1. Ba2CuHgO4 in P4/mmm: DFT-r2SCAN rms displacement along one axis at 298 K (Ba) 0.084 Å, rms displacement along one axis at 298 K (Cu) 0.076 Å, rms displacement along one axis at 298 K (Hg) 0.114 Å, rms displacement along one axis at 298 K (O) 0.110 Å
2. rubidium potassium thallium chloride Rb2KTl3Cl6 in No. 12: r2SCAN+rVV10 rms displacement along one axis at 298 K (Rb) 0.169 Å, rms displacement along one axis at 298 K (K) 0.169 Å, rms displacement along one axis at 298 K (Tl) 0.178 Å, rms displacement along one axis at 298 K (Cl) 0.178 Å
3. strontium cobalt tantalum oxide Sr4CoTaO8 in No. 65: r2SCAN+U rms displacement along one axis at 298 K (Sr) 0.076 Å, rms displacement along one axis at 298 K (Co) 0.052 Å, rms displacement along one axis at 298 K (Ta) 0.052 Å, rms displacement along one axis at 298 K (O) 0.081 Å
4. Ca5Sn2P6 in Pbam: DFT-r2SCAN rms displacement along one axis at 298 K (Ca) 0.104 Å, rms displacement along one axis at 298 K (Sn) 0.088 Å, rms displacement along one axis at 298 K (P) 0.096 Å
5. HgPb2O2I2 in No. 12: r2SCAN+rVV10 rms displacement along one axis at 298 K (I) 0.137 Å
6. barium calcium scandium fluoride BaCaSc2F10 in No. 139: DFT-r2SCAN rms displacement along one axis at 298 K (Ba) 0.102 Å, rms displacement along one axis at 298 K (Ca) 0.077 Å, rms displacement along one axis at 298 K (Sc) 0.071 Å, rms displacement along one axis at 298 K (F) 0.101 Å
7. Y3SbO3 in C2/m: DFT-r2SCAN rms displacement along one axis at 298 K (Y) 0.077 Å, rms displacement along one axis at 298 K (Sb) 0.083 Å, rms displacement along one axis at 298 K (O) 0.088 Å
8. CoSrP2O7 in No. 14: r2SCAN+U rms displacement along one axis at 298 K (Sr) 0.089 Å, rms displacement along one axis at 298 K (Co) 0.084 Å, rms displacement along one axis at 298 K (P) 0.072 Å, rms displacement along one axis at 298 K (O) 0.096 Å
9. barium chromium sulfide BaCr2S4 in No. 59: DFT-r2SCAN rms displacement along one axis at 298 K (Ba) 0.103 Å, rms displacement along one axis at 298 K (Cr) 0.078 Å, rms displacement along one axis at 298 K (S) 0.087 Å
10. pyrochlore Pt2Nd2O7: DFT-r2SCAN rms displacement along one axis at 298 K (Nd) 0.071 Å, rms displacement along one axis at 298 K (Pt) 0.048 Å, rms displacement along one axis at 298 K (O) 0.071 Å
11. gadolinium tin sulfide Gd2SnS5 in No. 55: DFT-r2SCAN rms displacement along one axis at 298 K (Gd) 0.084 Å, rms displacement along one axis at 298 K (Sn) 0.081 Å, rms displacement along one axis at 298 K (S) 0.084 Å
12. AgAuSe4 in P2/c: DFT-r2SCAN rms displacement along one axis at 298 K (Ag) 0.155 Å, rms displacement along one axis at 298 K (Au) 0.105 Å, rms displacement along one axis at 298 K (Se) 0.114 Å
13. K2PbO6H6 in No. 148: DFT-r2SCAN rms displacement along one axis at 298 K (K) 0.143 Å, rms displacement along one axis at 298 K (Pb) 0.102 Å, rms displacement along one axis at 298 K (O) 0.131 Å, rms displacement along one axis at 298 K (H) 0.168 Å
14. Ag2PdRuF8 in P-1: DFT-r2SCAN rms displacement along one axis at 298 K (Ag) 0.156 Å, rms displacement along one axis at 298 K (Pd) 0.133 Å, rms displacement along one axis at 298 K (Ru) 0.114 Å, rms displacement along one axis at 298 K (F) 0.176 Å
15. Fe5Co3 intermetallic in No. 229: DFT-r2SCAN rms displacement along one axis at 298 K (Fe) 0.058 Å, rms displacement along one axis at 298 K (Co) 0.058 Å
16. Zn2SeS in P-4m2: DFT-r2SCAN rms displacement along one axis at 298 K (Zn) 0.108 Å, rms displacement along one axis at 298 K (Se) 0.093 Å, rms displacement along one axis at 298 K (S) 0.093 Å